Calculated properties

Calculations on germanium-tellurium-sulfur glass (34 at.% Ge, 50 at.% Te and 16 at.% S) with r2SCAN with HSE06's shift (remark: a learned potential made the glass) yield a refractive index at 1550 nm of 4.068.
Calculations on Sr2FeNpO6 (space group No. 14) with r2SCAN+U yield a C11 of 186 GPa, a C12 of 87.8 GPa, a C13 of 97.2 GPa, a C22 of 158 GPa, a C23 of 88.5 GPa and a C33 of 220 GPa.
With HSE06+SOC, we obtain for holes in Sr2Ca(AsO4)2 (space group R-3m) a (S²σ/τ)_max at T = 300 K of 16 ×10¹⁰ W/(m K² s), a (S²σ/τ)_max at T = 600 K of 29 ×10¹⁰ W/(m K² s) and a (S²σ/τ)_max at T = 900 K of 33 ×10¹⁰ W/(m K² s).
Calculations on a self-localized hole in BaAu2P4 (space group No. 70) with r2SCAN meta-GGA (remark: no self-trapped carrier was found) yield a trapping energy of 0.00 eV.
With r2SCAN+rVV10 with HSE06 band edges, we obtain for As on S's site in AgIn2AsS2 (space group I-4m2) (in the growth that favours it most) (remark: further charges may be stable) a charge-state 0 formation energy (E_F at the VB maximum) of 0.62 eV and a charge-state -1 formation energy (E_F at the VB maximum) of 1.46 eV.
With r2SCAN meta-GGA, we obtain for AgPdO2 (space group No. 47) a number of electrons in occupied 4d states per Ag atom of 9.5, a centroid of the occupied Ag 4d PDOS (E_F = 0) of -3.85 eV, a number of electrons in occupied 4d states per Pd atom of 8.4, a centroid of the occupied Pd 4d PDOS (E_F = 0) of -2.69 eV, a number of electrons in occupied 2p states per O atom of 4.9 and a centroid of the occupied O 2p PDOS (E_F = 0) of -4.58 eV.
Calculations on the (100) surface of TaAu5 (space group C2/m) (6.0 Å film) with DFT-LDA yield a D(E) averaged from about 0.2 eV below to about 0.2 eV above E_F of 0.500 states/eV per atom.
With HSE06 hybrid DFT, we obtain for Ta3W4 (space group I4/mmm) a calculated electronic band gap of 0.00 eV.
Calculations on non-crystalline iron-copper-boron (72 at.% Fe, 5 at.% Cu and 23 at.% B) with r2SCAN meta-GGA (remark: a learned potential made the glass) yield a vibrational specific heat (harmonic, T = 100 K) of 0.230 J/g·K, a vibrational specific heat (harmonic, T = 150 K) of 0.333 J/g·K, a vibrational specific heat (harmonic, T = 200 K) of 0.396 J/g·K, a vibrational specific heat (harmonic, T = 250 K) of 0.436 J/g·K, a vibrational specific heat (harmonic, T = 300 K) of 0.463 J/g·K and a vibrational specific heat (harmonic, T = 400 K) of 0.494 J/g·K.
With r2SCAN meta-GGA, we obtain for KC2O2N7 (space group No. 14) an average QTAIM charge of K of 0.89 e, an average QTAIM charge of C of 1.47 e, an average QTAIM charge of O of -0.51 e and an average QTAIM charge of N of -0.40 e.
Calculations on CdPa4O10 (space group No. 87) with r2SCAN meta-GGA yield a plasma energy ħω_p of 0.73 eV, a v_F,rms of 0.89 ×10⁵ m/s, a bulk resistivity × electron mean free path of 91.7 ×10⁻¹⁶ Ω m², a smallest principal plasma frequency of 0.59 eV, a maximum plasma frequency of 0.79 eV and a ρ × λ (best axis) of 77.7 ×10⁻¹⁶ Ω m².
With r2SCAN meta-GGA, we obtain for SrAlO(BO3) (space group No. 56) (at a temperature of 600 K) a lattice thermal conductivity along the a axis within a single 100 nm grain of 1.2 W/m-K, a b-axis κ_ph within one 100 nm crystallite of 0.86 W/m-K and a κ_L along c in a single 100 nm grain of 1.7 W/m-K.
With r2SCAN meta-GGA, we obtain for 2H-LiTaSe2 an electron effective mass m_n* (density of states) of 1.7 m_0, a N_C (300 K) of 5.5e+19 cm⁻³, an energy difference between the first and second conduction bands of 0.54 eV, a hole effective mass of 0.67 m_0, a hole DOS mass m_dh of 0.67 m_0 and an effective density of states at the valence band edge at 300 K of 1.4e+19 cm⁻³.
With r2SCAN meta-GGA, we obtain for the (010) Y3MgRuIr2Zn2 surface (space group No. 38) (outermost layer Y, subsurface Ir) a surface formation energy of 1.53 J/m².
With r2SCAN meta-GGA, we obtain for SrPt (space group P63/mmc) an average QTAIM charge of Sr of 1.35 e and an average QTAIM charge of Pt of -1.35 e.
Calculations on a neutral calcium vacancy in Ca3Bi2O (space group No. 63) (Ca-rich conditions) with r2SCAN+rVV10 yield a formation energy E_f of 3.23 eV.
Calculations on BaIn2GaSn (space group No. 44) with r2SCAN meta-GGA yield an average imaginary part of the interband relative permittivity (800–2500 nm) of 27.
With r2SCAN+SOC, we obtain for TiAl3-type TaGa3 (remark: The undoped crystal's own electrons and holes change the coefficient by 10 μV/K or more up to 10²¹ per cm³ at 300 K, up to 10²¹ at 600 K and up to 10²¹ at 900 K, and the second set's often at heavier doping and lower temperature too. Those values, of which some even have their sign reversed, hang on the overlap, and on giving electrons and holes the same relaxation time. HSE06 gives these bands no gap) an intrinsic S_aa(300 K) of -5 μV K⁻¹, an intrinsic S_aa(600 K) of -13 μV K⁻¹, an intrinsic S_aa(900 K) of -23 μV K⁻¹, an intrinsic S_cc(300 K) of -47 μV K⁻¹, an intrinsic S_cc(600 K) of -55 μV K⁻¹ and an intrinsic S_cc(900 K) of -49 μV K⁻¹.
With HSE06+SOC, we obtain for hole carriers in Hf2ZrGeO8 (space group No. 121) a (S²σ/τ)_max at T = 300 K of 21 ×10¹⁰ W/(m K² s), a (S²σ/τ)_max at T = 600 K of 41 ×10¹⁰ W/(m K² s) and a (S²σ/τ)_max at T = 900 K of 47 ×10¹⁰ W/(m K² s).
Calculations on the (001) ScNi2Si2 surface (space group No. 139) (outermost layer half a plane of Sc, subsurface Si) with r2SCAN meta-GGA yield a displacement of surface scandium atoms away from the middle of the slab of -0.42 angstrom.
Calculations on La4CoRu3Si4 (space group No. 115) with r2SCAN meta-GGA yield an incompressibility of 66 GPa.
Calculations on TiVIn2 (space group No. 123) with r2SCAN meta-GGA yield a C11 of 176 GPa, a C12 of 34.9 GPa, a C13 of 63.8 GPa, a C33 of 151 GPa, a C44 of 81.9 GPa and a C66 of 18.6 GPa.
With r2SCAN meta-GGA, we obtain for Lu2Os2Si2C (space group No. 12) an average QTAIM charge of Lu of 1.71 e, an average QTAIM charge of Os of -1.26 e, an average QTAIM charge of Si of 0.19 e and an average QTAIM charge of C of -1.27 e.
Calculations on Zr4InSnC2 (space group P-6m2) with r2SCAN meta-GGA yield a mean Bader atomic volume of zirconium of 14.4 Å³, a mean Bader atomic volume of indium of 29.4 Å³, a mean Bader atomic volume of tin of 28.9 Å³ and a mean Bader atomic volume of carbon of 15.0 Å³.
With DFT (PBEsol), we obtain for CrCoPt2 (space group No. 123) (ε_biax = +3% in the (001) plane) (remark: doubtful) a D(E) averaged from about 0.2 eV below to about 0.2 eV above E_F of 1.103 states/eV per atom, a mean magnitude of the group velocity on the Fermi surface of 2.617 10⁵ m/s, a DOS spin polarization near E_F of 91.04 %, a largest on-site spin moment of 2.722 Bohr magnetons, a strain-induced change in total energy of 26.01 meV/atom and a mean in-plane normal stress in the tension-positive convention of 9.528 GPa.
With r2SCAN meta-GGA, we obtain for Zn2Ge2AsP3 (space group No. 5) (temperature: 300, carriers: electrons, doping: 19) an AMSET peak σS² along the most favourable axis divided by σS² along the least favourable axis at equal n-type doping and 300 K of 1.2, a deformation potential Ξ of the conduction band of 3.4 eV, an ε_inf specified in the AMSET settings of 11.2, a total (electronic + ionic) dielectric constant passed to AMSET of 12.8, an effective polar phonon energy of 42 meV and a longitudinal elastic constant supplied to AMSET of 150 GPa.
Calculations on CePt4Ge12 (space group No. 204) with r2SCAN meta-GGA yield a formation energy from the elements of -0.40 eV per atom.
With r2SCAN+rVV10 with HSE06 band edges, we obtain for a hexagonal PtSn (10-10)/tetragonal AgGaS2 (101) Schottky contact (remark: this method failed a lab check: a barrier's change between two metals on one substrate) an electron barrier height of 1.20 eV and a hole barrier height of 1.07 eV.
With r2SCAN+rVV10, we obtain for W3MoTe4Se4 (space group P3m1) an incompressibility of 46 GPa.
Calculations on PuH2CP2O6 (space group C2/m) with r2SCAN meta-GGA yield a vibrational free energy at 50 K of 128 meV/atom, a vibrational free energy at 100 K of 127 meV/atom, a vibrational free energy at 200 K of 120 meV/atom, a vibrational free energy at 298 K of 108 meV/atom, a vibrational free energy at 600 K of 43 meV/atom and a vibrational free energy at 1000 K of -91 meV/atom.
Calculations on chalcopyrite BeSiN2 (temperature: 300, grain: 20, mass of: Be, mass: 28.1) with Boltzmann equation in r2SCAN, with Be's mass set to 28.1 yield a mean LTC at 300 K and 20 nm grain size from BTE calculations with the r2SCAN meta-GGA after changing one element's atomic mass of 18.18 W/m-K.
Calculations on Sr3Ga2Sn3 (space group No. 63) with r2SCAN meta-GGA yield a V_zz(Ga) of 1.68 ×10²¹ V/m², an EFG asymmetry parameter η at the Ga site of 0.81, a magnitude of C_Q(Ga) of 6.95 MHz and a highest Ga NQR frequency of 3.83 MHz.